Calculated properties

1. NiSi4P3 (space group R3m), spin-orbit: if heavy: r²SCAN with the coupling to phonons Sommerfeld coefficient γ in r2SCAN, with any correction for spin-orbit coupling 4.23 mJ/(mol K²)
2. CaRuGe (space group P4/nmm): r²SCAN with the coupling to phonons Sommerfeld coefficient γ in r2SCAN, with any correction for spin-orbit coupling 2.91 mJ/(mol K²)
3. NaTl2Pb (space group I4/mmm): Eliashberg theory (on r²SCAN's linear response, with PBEsol's spin-orbit correction) Sommerfeld coefficient γ in r2SCAN, with any correction for spin-orbit coupling 7.55 mJ/(mol K²), superconducting temperature by anisotropic Eliashberg theory in r2SCAN, with any correction for spin-orbit coupling 3.0 K, electron-phonon coupling λ in r2SCAN, with any correction for spin-orbit coupling 1.06, superconducting temperature by isotropic Eliashberg theory in r2SCAN, with any correction for spin-orbit coupling 3.0 K, spread of the superconducting gap over the Fermi surface in r2SCAN, with any correction for spin-orbit coupling 18 %, London penetration depth without defects in r2SCAN, with any correction for spin-orbit coupling 63 nm
4. HfTa2P (space group Cmcm): Eliashberg theory (on r²SCAN's linear response, with PBEsol's spin-orbit correction) Sommerfeld coefficient γ in r2SCAN, with any correction for spin-orbit coupling 4.81 mJ/(mol K²), superconducting temperature by anisotropic Eliashberg theory in r2SCAN, with any correction for spin-orbit coupling 0.0 K, electron-phonon coupling λ 0.28, superconducting temperature by isotropic Eliashberg theory 0.0 K, product of λ and the phonons' mean square energy in r2SCAN, with any correction for spin-orbit coupling 118 meV², logarithmic mean energy of the phonons that couple in r2SCAN, with any correction for spin-orbit coupling 16.5 meV
5. MgCoB4 (space group Cmmm), spin-orbit: if heavy: r²SCAN with the coupling to phonons Sommerfeld coefficient γ in r2SCAN, with any correction for spin-orbit coupling 2.17 mJ/(mol K²)
6. La4Ga2Sn5 (space group P2/m): Eliashberg theory (on r²SCAN's linear response, with PBEsol's spin-orbit correction) Sommerfeld coefficient γ in r2SCAN, with any correction for spin-orbit coupling 10.73 mJ/(mol K²), superconducting temperature by anisotropic Eliashberg theory in r2SCAN, with any correction for spin-orbit coupling 0.1 K, electron-phonon coupling λ in r2SCAN, with any correction for spin-orbit coupling 0.38, superconducting temperature by isotropic Eliashberg theory in r2SCAN, with any correction for spin-orbit coupling 0.0 K, product of λ and the phonons' mean square energy 42.3 meV², logarithmic mean energy of the phonons that couple in r2SCAN, with any correction for spin-orbit coupling 7.8 meV
7. Nb6Mo5Ru (space group Immm): r²SCAN with the coupling to phonons Sommerfeld coefficient γ in r2SCAN, with any correction for spin-orbit coupling 20.29 mJ/(mol K²)
8. Sc5Hf3N8 (space group R-3m): Eliashberg theory (on r²SCAN's linear response, with PBEsol's spin-orbit correction) Sommerfeld coefficient γ in r2SCAN, with any correction for spin-orbit coupling 9.45 mJ/(mol K²), superconducting temperature by anisotropic Eliashberg theory in r2SCAN, with any correction for spin-orbit coupling 0.2 K, electron-phonon coupling λ 0.35, superconducting temperature by isotropic Eliashberg theory 0.2 K, London penetration depth without defects in r2SCAN, with any correction for spin-orbit coupling 38 nm, coherence length without defects in r2SCAN, with any correction for spin-orbit coupling 4797 nm
9. Mo7Si (space group Pm-3), spin-orbit: if heavy: r²SCAN with the coupling to phonons Sommerfeld coefficient γ in r2SCAN, with any correction for spin-orbit coupling 25.59 mJ/(mol K²)
10. Sc2ZnN (space group Cmcm): r²SCAN with the coupling to phonons Sommerfeld coefficient γ in r2SCAN, with any correction for spin-orbit coupling 5.90 mJ/(mol K²)
11. KMgB4 (space group P6/mmm), spin-orbit: if heavy: r²SCAN with the coupling to phonons Sommerfeld coefficient γ in r2SCAN, with any correction for spin-orbit coupling 6.02 mJ/(mol K²)
12. LiPdH2 (space group P4/mmm), spin-orbit: if heavy: r²SCAN with the coupling to phonons Sommerfeld coefficient γ in r2SCAN, with any correction for spin-orbit coupling 1.39 mJ/(mol K²)
13. SrCaZn3 (space group Cmcm): r²SCAN with the coupling to phonons Sommerfeld coefficient γ in r2SCAN, with any correction for spin-orbit coupling 13.27 mJ/(mol K²)